r2SCAN with HSE06 band edges predicts that a vacant Si site in olivine-type calcium thiosilicate (under the most favorable growth conditions for the defect) (remark: further charges may be stable) has a formation energy E_f of the defect with charge -4 for a Fermi level at the top of the valence band of 14.04 eV.

DFT-r2SCAN gives NiTa (111) [Cmcm] (spin-unpolarized) a work function Φ of 4.53 eV.

r2SCAN+rVV10 gives Ba4AsSe2 [Cmcm] a closest Ba–Se contact distance of 3.21 angstrom and a closest Ba–As contact distance of 3.32 angstrom.

DFT-r2SCAN gives Cu3PtZr4 [Pmm2] an average Bader volume of Zr of 15.5 Å3, an average Bader volume of Pt of 24.9 Å3 and an average Bader volume of Cu of 19.0 Å3.

r2SCAN with spin–orbit coupling predicts that electrons in beta-BiB3O6 [P21/c] (remark: The electrons are so heavy that they may hop rather than move in bands, which the calculation assumes) has a Seebeck coefficient at 900 K and a carrier concentration of 1e+18 cm⁻³ of -795 μV/K, a Seebeck coefficient at 900 K and a carrier concentration of 1e+19 cm⁻³ of -597 μV/K, a Seebeck coefficient at 900 K and a carrier concentration of 1e+20 cm⁻³ of -398 μV/K and a Seebeck coefficient at 900 K and a carrier concentration of 1e+21 cm⁻³ of -194 μV/K.

DFT (LDA) gives TaLaBa2O6 [C2/m] (remark: doubtful: it includes the strain energy of another functional's geometry) an enthalpy of formation of -3.44 eV per atom.

DFT-r2SCAN predicts that Fe3Sr2As2O2 [I4/mmm] has an enthalpy of formation of -1.39 eV per atom.

r2SCAN+rVV10 gives BiSn3In [Pnma] a density of states at the Fermi energy including spin-orbit interaction of 0.49 per eV per atom.

r2SCAN+rVV10 gives TiN(100)/Rb2P3(111) (remark: this method failed a lab check: work of separation) a work of separation of 0.527 J/m².

DFT-r2SCAN predicts that IrLaSr2Ba [P4/mmm] has a density of states at the Fermi energy including spin-orbit interaction of 0.61 per eV per atom.

r2SCAN+U predicts that UMgF6 [Fm-3m] has an average partial charge on magnesium by Bader partitioning of 1.81 e, an average partial charge on uranium by Bader partitioning of 2.91 e and an average partial charge on fluorine by Bader partitioning of -0.79 e.

r2SCAN+rVV10 predicts that PuAgBa2S5 [Cmc21] has a per-atom electron population of the occupied Ag(4d) states of 9.7, an occupied Ag 4d band centre relative to E_F of -3.80 eV, a per-atom electron population of the occupied Ba(5p) states of 6.0, an occupied Ba 5p band centre relative to E_F of -11.95 eV, a per-atom electron population of the occupied Pu(6d) states of 2.5 and a per-atom electron population of the occupied Pu(5f) states of 5.1.

DFT-r2SCAN gives the (11-1) surface of β-TaON [P21/c] (ending in O over N, from the bulk band edges) a surface electron affinity of 4.44 eV.

DFT-HSE06 gives Zr5Al15La3O37 [Cc] (same cell size and shape as La3Al15Ti5O37) an average distance from each atom to its closest neighbor of 1.840 angstrom and a mean first-shell distance at the Zr site of 2.067 angstrom.

r2SCAN shifted to the HSE06 gap predicts that magnesium hexafluorostannate [R-3] has a threshold energy for direct absorption of 1 per micrometer of 8.08 eV, a theoretical onset–gap separation (E_onset − E_gap) of 0.28 eV, a threshold energy for direct absorption of 10 per micrometer of 8.37 eV, an absorption coefficient at 589 nm from direct transitions of 0.00 per μm and a η_max of an ideal 0.5 μm thick solar cell (direct transitions only) of 0.0 %.

vdW-DF-cx predicts that AlGaZr [P4/nmm] has a DOS within ~0.2 eV of E_F of 0.418 states/eV per atom.